{"compound": "GeBi4Te7", "space_group": "P-3m1", "system": "-1% biaxial strain in the (0001) plane", "method": "GFN1-xTB (tight binding)", "volume [Å³ per atom]": 28.7}
{"compound": "(100)-oriented Ni2NbSn surface", "space_group": "Fm-3m, cubic", "system": "top layer NbSn, then 2 Ni", "method": "r2SCAN", "work function [eV]": 3.96}
{"compound": "P63mc AlN(10-10) on P4/nmm SrHBr(001)", "method": "r2SCAN+rVV10 with HSE06 band edges", "valence offset (film less substrate) [eV]": 0.846, "conduction offset (film less substrate) [eV]": 1.71}
{"compound": "calcium oxalate", "space_group": "Pmna, orthorhombic", "method": "r2SCAN", "elastic constant (C11) [GPa]": 95.5, "elastic constant (C12) [GPa]": 17.3, "elastic constant (C13) [GPa]": 23.5, "elastic constant (C22) [GPa]": 98.4, "elastic constant (C23) [GPa]": 42.4, "elastic constant (C33) [GPa]": 112}
{"compound": "cesium hexafluoroiodate(V)", "space_group": "R-3, rhombohedral", "system": "-1% biaxial strain in the (10-10) plane", "method": "LDA", "energy relative to the unstrained cell [meV/atom]": 0.578, "mean in-plane stress, positive in tension [GPa]": -0.578}
{"compound": "NaTiNbSe4", "space_group": "Cm, monoclinic", "method": "r2SCAN", "nearest neighbours (Ti–Se) [Å]": 2.56, "nearest neighbours (Nb–Se) [Å]": 2.58, "nearest neighbours (Na–Se) [Å]": 2.94}
{"compound": "La2Pd2Te", "space_group": "P4/mbm, tetragonal", "method": "r2SCAN+rVV10", "absorption of a small sphere in water (400 to 700 nm) [μm²/μm³]": 16, "absorption of a small sphere in water (700 to 1350 nm) [μm²/μm³]": 5.5}
{"compound": "BaSr2AlO4F", "space_group": "I4/mcm", "system": "Al vacancy, in the growth that favours it most", "method": "r2SCAN with HSE06 band edges", "formation energy with Fermi level in mid gap [eV]": 0.47}
{"compound": "CaGa4O7", "space_group": "C2/c, monoclinic", "method": "r2SCAN", "highest polar longitudinal frequency [cm-1]": 833}
{"compound": "V4O9", "space_group": "Pnma, orthorhombic", "method": "r2SCAN+U", "computed band gap [eV]": 0.00}
{"compound": "Al2GeSe", "space_group": "I-42d, tetragonal", "system": "Ge-on-Se antisite", "method": "HSE06", "transition level above valence band (0/-1) [eV]": 0.67, "transition level below conduction band (0/-1) [eV]": 1.14, "transition level above valence band (-1/-2) [eV]": 1.04, "transition level below conduction band (-1/-2) [eV]": 0.77}
{"compound": "beta-lead dioxide", "space_group": "P42/mnm, tetragonal", "system": "Fe incorporated on the Pb sublattice, 1 in 8", "method": "r2SCAN", "remark": "doubtful: the moment doesn't fit the electron count, so bands are partly filled on this k-mesh", "net spin moment of the cell [μB]": 2.741, "largest spin moment on one atom [μB]": 2.569}